Calculated properties

Compound, Space group, Functional, Result
MoY₂SiO₈, "I-4, No. 82", r2SCAN, electron–LO-phonon coupling constant αe 5.24; electron polaron binding energy 362 meV; Fröhlich electron-phonon coupling parameter for holes 6.96; mean longitudinal optical phonon energy 64 meV
Mg₂Ge₃O₈, "C2/m, No. 12", r2SCAN, electron–LO-phonon coupling constant αe 1.50; electron polaron binding energy 128 meV; m*_pol (electron) 0.46 m_0; Fröhlich electron-phonon coupling parameter for holes 5.62; mean longitudinal optical phonon energy 84 meV
WNb₂Ba₄O₁₂, "R3m, No. 160", r2SCAN, electron–LO-phonon coupling constant αe 3.57; electron polaron binding energy 220 meV; mean longitudinal optical phonon energy 59 meV
yavapaiite-type BaHfP₂O₈, -, r2SCAN, electron–LO-phonon coupling constant αe 5.92; mean longitudinal optical phonon energy 45 meV
RbH₃P₂O₆, "P-1, No. 2", r2SCAN, electron–LO-phonon coupling constant αe 8.21; mean longitudinal optical phonon energy 64 meV
BeZnTe₂, "P-4m2, No. 115", r²SCAN+rVV10 and r²SCAN, electron–LO-phonon coupling constant αe 0.327; electron polaron binding energy 11 meV; m*_pol (electron) 0.31 m_0; Fröhlich electron-phonon coupling parameter for holes 0.373; hole polaron binding energy 13 meV; h⁺ polaron eff. mass 0.40 m_0
SrAg2Se2, P-3m1, r²SCAN+rVV10 and r²SCAN, electron–LO-phonon coupling constant αe 0.621; electron polaron binding energy 13 meV; m*_pol (electron) 0.15 m_0; Fröhlich electron-phonon coupling parameter for holes 1.26; hole polaron binding energy 27 meV; h⁺ polaron eff. mass 0.78 m_0
Ta₆Ba₃Si₄O₂₆, "P-62m, No. 189", r2SCAN, electron–LO-phonon coupling constant αe 5.45; electron polaron binding energy 388 meV; mean longitudinal optical phonon energy 66 meV
ZnCu₂Sr₂O₂Se₂, "I4/mmm, No. 139", r2SCAN, electron–LO-phonon coupling constant αe 0.838; electron polaron binding energy 28 meV; m*_pol (electron) 0.21 m_0; Fröhlich electron-phonon coupling parameter for holes 2.35; hole polaron binding energy 79 meV
InYTeO₆, "P-31c, No. 163", r2SCAN, electron–LO-phonon coupling constant αe 1.83; electron polaron binding energy 121 meV; m*_pol (electron) 0.59 m_0; mean longitudinal optical phonon energy 65 meV
Ca2BiInO6, P21/c, r2SCAN, electron–LO-phonon coupling constant αe 2.05; electron polaron binding energy 106 meV; m*_pol (electron) 0.75 m_0; mean longitudinal optical phonon energy 50 meV
CuYOS, "P4/nmm, No. 129", r2SCAN, electron–LO-phonon coupling constant αe 1.24; electron polaron binding energy 51 meV; m*_pol (electron) 0.47 m_0; Fröhlich electron-phonon coupling parameter for holes 2.31; hole polaron binding energy 97 meV; h⁺ polaron eff. mass 1.9 m_0
K6InTe4Cl, P63mc, r²SCAN+rVV10 and r²SCAN, electron–LO-phonon coupling constant αe 2.13; electron polaron binding energy 38 meV; m*_pol (electron) 0.52 m_0; Fröhlich electron-phonon coupling parameter for holes 3.90; hole polaron binding energy 72 meV; mean longitudinal optical phonon energy 17 meV
CaO3, Aea2, r2SCAN, electron–LO-phonon coupling constant αe 4.97; electron polaron binding energy 225 meV; m*_pol (electron) 6.5 m_0; Fröhlich electron-phonon coupling parameter for holes 5.70; mean longitudinal optical phonon energy 42 meV
Ga₄GeSb₂Se, "I-42m, No. 121", r²SCAN+rVV10 and r²SCAN, electron–LO-phonon coupling constant αe 0.048; electron polaron binding energy 1.2 meV; m*_pol (electron) 0.034 m_0; Fröhlich electron-phonon coupling parameter for holes 0.137; hole polaron binding energy 3.4 meV; mean longitudinal optical phonon energy 25 meV
LaInAs₂O₈, "I-4, No. 82", r2SCAN, electron–LO-phonon coupling constant αe 1.92; electron polaron binding energy 101 meV; m*_pol (electron) 0.49 m_0; Fröhlich electron-phonon coupling parameter for holes 5.33; hole polaron binding energy 295 meV; mean longitudinal optical phonon energy 51 meV
InZnAgF₆, "P-31c, No. 163", r2SCAN, electron–LO-phonon coupling constant αe 3.72; electron polaron binding energy 143 meV; m*_pol (electron) 1.1 m_0; Fröhlich electron-phonon coupling parameter for holes 12.3; mean longitudinal optical phonon energy 36 meV
Ti₂Ca₂O₅Se₂, "C2/m, No. 12", r2SCAN, electron–LO-phonon coupling constant αe 1.81; electron polaron binding energy 116 meV; m*_pol (electron) 0.69 m_0
Tm2O3, Ia-3, r2SCAN, electron–LO-phonon coupling constant αe 1.78; electron polaron binding energy 131 meV; m*_pol (electron) 0.66 m_0; mean longitudinal optical phonon energy 71 meV
tetragonal YNbO4, I41/a, r2SCAN, electron–LO-phonon coupling constant αe 5.53; mean longitudinal optical phonon energy 67 meV
MgCa₂As₂, "Cmc2₁, No. 36", r²SCAN+rVV10 and r²SCAN, electron–LO-phonon coupling constant αe 0.887; electron polaron binding energy 27 meV; m*_pol (electron) 0.44 m_0; Fröhlich electron-phonon coupling parameter for holes 1.21; hole polaron binding energy 38 meV
cubic BaF2, Fm-3m, r2SCAN, electron–LO-phonon coupling constant αe 3.97; electron polaron binding energy 177 meV; m*_pol (electron) 1.3 m_0; Fröhlich electron-phonon coupling parameter for holes 11.4; mean longitudinal optical phonon energy 42 meV
Na2Ho2B2TeO10, P21/c, r2SCAN, electron–LO-phonon coupling constant αe 2.71; electron polaron binding energy 172 meV; m*_pol (electron) 1.2 m_0; Fröhlich electron-phonon coupling parameter for holes 12.4; mean longitudinal optical phonon energy 61 meV
La₂C₃N₆, "C2/m, No. 12", r2SCAN, electron–LO-phonon coupling constant αe 2.94; electron polaron binding energy 153 meV; m*_pol (electron) 1.8 m_0; mean longitudinal optical phonon energy 51 meV